DFT results

Compound	Space group	Method	Result
L12 Cu3Au	-	PET-OMAD-S (machine-learned potential)	volume of the conventional unit cell 51.11 Å³; number of atoms in the cell 4; volume per atom 12.78 Å³
Rb3Y2PuSe6	C2/m	r2SCAN+rVV10	volume of the conventional unit cell (Z = 2) 737.0 Å³; volume per atom 30.71 Å³
MgNiSi2O6	C2/c	r2SCAN+U	unit cell volume 401.6 Å³; number of formula units Z 4
Sr2SBr2	R-3m	rev-vdW-DF2	cell volume V (hexagonal axes) 487.3 Å³; number of atoms in the cell 15